Simulation summary

- ZrTiTa₄O₈N₄ (space group P1̄): evGW0 from r2SCAN minimum direct band gap (evGW0) 3.96 eV
- FeGaO3 (space group P1): r2SCAN+U enthalpy of formation -1.92 eV/atom
- Rb₆Si₁₀O₂₃ (space group Amm2): DFT-r2SCAN band-gap shift per unit pressure 104 meV/GPa, calculated band gap volume deformation potential -4.14 eV, calculated derivative of the smallest direct gap with respect to ln V -4.32 eV, bulk modulus B 40.0 GPa
- SrAg₂SiTe₄ (space group I222): r2SCAN+rVV10 elastic stiffness constant C11 83.3 GPa, elastic stiffness constant C12 35.2 GPa, elastic stiffness constant C13 27.7 GPa, elastic stiffness constant C22 36.1 GPa, elastic stiffness constant C23 23.8 GPa, elastic stiffness constant C33 40.5 GPa
- Nd₂CoMnO₆ (space group P2₁/c): DFT-HSE06 (remark: 4f levels left out) calculated band gap 2.47 eV
- orthorhombic PtSi(100)/tetragonal CuBSe₂(110): r2SCAN+rVV10 (remark: this method failed a lab check: work of separation) work of separation W_sep 1.04 J/m^2
- ordered Hg₀.₅Cd₀.₅S (space group P2₁/m): r2SCAN+rVV10 (remark: elastically unstable) elastic stiffness constant C44 -12.3 GPa, elastic stiffness constant C55 12.9 GPa, elastic stiffness constant C66 -6.3 GPa, elastic stiffness constant C15 5.9 GPa, elastic stiffness constant C25 5.2 GPa, elastic stiffness constant C35 0.7 GPa
- TmRhSn (space group P6̄2m): DFT-r2SCAN shortest Rh–Sn bond length 2.73 Å, shortest Tm–Rh bond length 2.95 Å